Calculated properties

rhombohedral CoGaF₆ [R3̄, No. 148]
functional: HSE06 hybrid DFT
total magnetic moment per atom: 0.50 μ_B/atom

orthorhombic MgGeN2 [Pna21], Al on Mg's site, in the growth that favours it most
functional: r2SCAN with HSE06 band edges
remark: further charges may be stable
defect formation energy at mid-gap: 0.48 eV